Computed values

According to PBEsol+SOC, Ga6Co3RuFe2 (C2/m) (remark: doubtful: the result may owe much to the strain of another method's geometry; another spin order may be lower) has a net moment per formula unit of 2.05 μB.

According to r²SCAN+rVV10, gallium(III) arsenide (GaAs) has a net moment per formula unit of 0.00 μB.